Computed values

According to HSE06, CaGeO3 perovskite [Pnma] has a net moment of 0.00 μB/formula unit.
According to r²SCAN+D4, Li3SbSI4 [P21, monoclinic] has a net moment of 0.00 μB/formula unit.
According to r2SCAN, magnesium ferrite [Cmcm, orthorhombic] has a net moment of 0.00 μB/formula unit.
At the r2SCAN level, Sr2AgGe2 [C2/m, monoclinic] shows a net moment of 0.00 μB/formula unit.
At the LDA level, VSnPtSe6 [P3m1, trigonal] (remark: another spin order may be lower) shows a net moment of 1.22 μB/formula unit.
At the r²SCAN+rVV10 level, Fe3Sb2 [P63/mmc, hexagonal] shows a net moment of 7.97 μB/formula unit.
According to r2SCAN, kesterite copper cadmium germanium selenide [I-4, tetragonal] has a net moment of 0.00 μB/formula unit.
At the r²SCAN+rVV10 level, Tl3Sc3NpSe8 [R-3m, rhombohedral] shows a net moment of 0.00 μB/formula unit.
According to r²SCAN+rVV10, Mn2(CN2)N [P-4m2, tetragonal] has a net moment of 0.00 μB/formula unit.
At the r2SCAN level, sodium nitrate [Fdd2, orthorhombic] shows a net moment of 0.00 μB/formula unit.
According to r²SCAN+rVV10, ThSbTe [I4/mmm] has a net moment of 0.00 μB/formula unit.
According to r2SCAN, MgNi2Sn [Fm-3m, cubic] has a net moment of 0.00 μB/formula unit.
At the r2SCAN level, Co3NiN [Pm-3m, cubic] shows a net moment of 5.70 μB/formula unit.
At the r2SCAN level, Ca4Cu5O10 [Cmme, orthorhombic] shows a net moment of 0.00 μB/formula unit.
According to r2SCAN, Fe2Co2Ge [R-3m, rhombohedral] has a net moment of 8.59 μB/formula unit.
According to r²SCAN+rVV10, Fe3(H2)4(PO4)2 [P-1, triclinic] has a net moment of 4.19 μB/formula unit.
At the r²SCAN+U+rVV10 level, Mg2MnSnO6 [P-31c, trigonal] shows a net moment of 0.00 μB/formula unit.
According to PBE, Ta6Cr3Ni3C2 [Imm2, orthorhombic] has a net moment of 0.00 μB/formula unit.
At the OFR2 level, Fe2Pt7 [P-31m] shows a net moment of 8.33 μB/formula unit.
According to r2SCAN, GdO(OH) [Pca21] has a net moment of 0.00 μB/formula unit.
According to HSE06, SrMg(CO3)2 [R-3] has a net moment of 0.00 μB/formula unit.
According to r²SCAN+rVV10, lithium holmium fluoride [Cmmm, orthorhombic] (remark: 4f moments left out) has a net moment of 0.00 μB/formula unit.
According to r2SCAN, Fe5Ni4 [I4/mmm, tetragonal] has a net moment of 16.97 μB/formula unit.
According to r²SCAN+rVV10, Ga4AlN5 [I-4, tetragonal] has a net moment of 0.00 μB/formula unit.